First-principles data

We ran r2SCAN+rVV10 on the interface between Bi(0001) and W2C(111) and found that its work of interfacial separation per unit area is 1.94 J/m², its work of adhesion (capped at twice the metal surface energy) is 0.622 J/m², its contact angle is 0 deg and its equilibrium interfacial distance d0 is 1.39 angstrom. We ran HSE06 + SOC on conduction electrons in Al2Ca3As4 in C2/c and found that its thermoelectric power at 600 K and a carrier density of 1e+18 cm⁻³ is -625 μV K⁻¹, its thermoelectric power at 600 K and a carrier density of 1e+19 cm⁻³ is -427 μV K⁻¹, its thermoelectric power at 600 K and a carrier density of 1e+20 cm⁻³ is -239 μV K⁻¹ and its thermoelectric power at 600 K and a carrier density of 1e+21 cm⁻³ is -107 μV K⁻¹.